With DFT-r2SCAN, we obtain for ZrNb2N in P4/nmm a mean Bader atomic volume of zirconium of 12.7 Å3, a mean Bader atomic volume of niobium of 18.2 Å3 and a mean Bader atomic volume of nitrogen of 12.3 Å3. With DFT-r2SCAN, we obtain for intermetallic Mg₈Pd in I4/mmm a reflectance at 450 nm of 85 %, a reflectance at 550 nm of 85 %, a reflectance at 633 nm of 84 % and a reflectance at 650 nm of 84 %. With r2SCAN+U, we obtain for iron aluminum fluoride (FeAlF₅) in Immm a largest on-site spin moment (sphere-integrated) of 3.42 μB. Calculations on NaOH in Pbcm with DFT-r2SCAN yield a formation enthalpy of -1.4 eV atom⁻¹. In the lab, NaOH (Cmcm) shows a formation enthalpy of -425.61 kJ/mol (298.15 K). With HSE03, we obtain for francium platinum fluoride (FrPtF₆) in R3̄m (-1% biaxial strain in the (0001) plane) (remark: doubtful: the cell isn't fully relaxed) an electronic DOS in a window of about ±0.2 eV centered on the Fermi energy of 0.690 states/eV per atom, an elastic strain energy of 0.266 meV/atom and an avg. in-plane stress (+ = tension) of -0.015 GPa. With DFT-HSE06, we obtain for Cs2Rb2BeAs2 in R-3m a calculated energy band gap of 1.4 eV. With r2SCAN+U, we obtain for honeycomb layered Na₃Co₂SbO₆ a spin splitting between the valence band edges of 0.11 eV and a CBM offset between the two spin channels of 0.13 eV. With r2SCAN with HSE06 band edges, we obtain for Ge on Mg's site in CaMgGe2O6 in C2/c (in the growth that favours it most) (remark: further charges may be stable) a formation energy at the VBM for charge state +2 of -5.42 eV, a formation energy at the VBM for charge state +1 of -1.46 eV and a formation energy at the VBM for charge state 0 of 2.10 eV. Calculations on BaMgCoF6 in C2/c with r2SCAN+U yield a shear modulus μ of 23.9 GPa, an elastic modulus (E) of 63.9 GPa, a transverse contraction ratio of 0.34, a ρ of 4.04 g/cm^3, a bulk modulus under hydrostatic loading of 65.6 GPa and a universal elastic anisotropy index of 1.5. Calculations on interstitial H in Al4SiC4 in P63mc with r2SCAN with HSE06 band edges yield a transition level (+/−) above Ev of 1.24 eV and a transition level (+/−) below Ec of 0.70 eV. With DFT-PBEsol, we obtain for intermetallic MgCdCu₃Ga in P6₃mc an electronic DOS in a window of about ±0.4 eV centered on the Fermi energy of 0.199 states/eV per atom. With r2SCAN+rVV10, we obtain for amorphous Sn54In46 oxide (remark: a learned potential made the glass) a harmonic specific heat at 100 K of 0.159 J/g·K, a harmonic specific heat at 150 K of 0.233 J/g·K, a harmonic specific heat at 200 K of 0.292 J/g·K, a harmonic specific heat at 250 K of 0.335 J/g·K, a harmonic specific heat at 300 K of 0.366 J/g·K and a harmonic specific heat at 400 K of 0.406 J/g·K. With DFT-HSE06, we obtain for zirconium tin oxide (ZrSn₂O₆) in P4₂/mnm a calculated energy band gap of 4.3 eV. Calculations on strontium calcium uranium oxide (SrCaU₂O₈) in R3̄m with DFT-r2SCAN yield a shear modulus μ of 61.2 GPa, an elastic modulus (E) of 162 GPa, a transverse contraction ratio of 0.32, a ρ of 7.66 g/cm^3, a bulk modulus under hydrostatic loading of 150 GPa and a universal elastic anisotropy index of 1.0. Calculations on hole transport in lanthanum tantalum oxide (LaTa₃O₉) in Pnma with r2SCAN+SOC yield a largest ratio of power factor to scattering time at 300 K of 6.9 ×10¹⁰ W/(m K² s), a largest ratio of power factor to scattering time at 600 K of 16 ×10¹⁰ W/(m K² s) and a largest ratio of power factor to scattering time at 900 K of 20 ×10¹⁰ W/(m K² s). Calculations on CB electrons in MgAgAs-type LuNiSb with r2SCAN+SOC (remark: The undoped crystal's own electrons and holes change the coefficient by 10 μV/K or more up to 10¹⁸ per cm³ at 300 K, up to 10¹⁹ at 600 K and up to 10²⁰ at 900 K, and the second set's often at heavier doping and lower temperature too. Those values, of which some even have their sign reversed, hang on the gap, and on giving electrons and holes the same relaxation time. HSE06 gives these bands a gap of 0.31 eV) yield a largest ratio of power factor to scattering time at 300 K of 23 ×10¹⁰ W/(m K² s), a largest ratio of power factor to scattering time at 600 K of 56 ×10¹⁰ W/(m K² s) and a largest ratio of power factor to scattering time at 900 K of 95 ×10¹⁰ W/(m K² s). Calculations on bismuth ruthenium oxide (BiRuO₄) in Pc (at 600 K) with DFT-r2SCAN yield a cutoff frequency for 50% of the phonon heat transport in 100 nm grains of 66 cm⁻¹ and a cutoff frequency for 90% of the phonon heat transport in 100 nm grains of 333 cm⁻¹. Calculations on intermetallic ScIr₂Al in P4/mmm with DFT-r2SCAN yield a L* value of 75, a CIE 1976 a* coordinate of -1, a CIE 1976 b* coordinate of 1 and a CIELAB chroma C* of 2. Calculations on Sn₂CGe in P6₃mc (-1.2% biaxial strain in the (10-10) plane) with DFT-PBEsol yield a lowest zone-centre optic mode frequency (negative when imaginary) of 33.16 cm⁻¹. Calculations on strontium niobium oxide (Sr₂Nb₅O₉) in P4/mmm with DFT-r2SCAN yield a formation enthalpy of -2.8 eV atom⁻¹. With r2SCAN+rVV10, we obtain for the tetragonal InGaP₂ (112) [zincblende (110)]/tetragonal CdZnTe₂ (100) [zincblende (110)] interface a work of separation (WoS) of 0.49 J/m2, a minimum atom–atom distance between film and substrate of 2.30 Å and an interface dipole of -0.07 eV. Calculations on indium gallium arsenide (InGa₂As₃) in I4̄m2 with DFT-HSE06 yield a calculated energy band gap of 0.9 eV. Calculations on hafnium gallium germanide (HfGaGe) in Cmcm with DFT-PBEsol yield a ρ of 10.21 g/cm^3, an energy relative to competing phases of 64 meV/atom and a D(EF) of 0.38 per eV per atom. With r2SCAN+rVV10, we obtain for cadmium tin bromide (Cd₃SnBr₈) in R3̄m an energy separation ΔE to the next valence band of 1.23 eV.